First-principles data

At the r²SCAN level, ZnScO in P-3 shows a cell volume per atom of 13.8 Å³ per atom.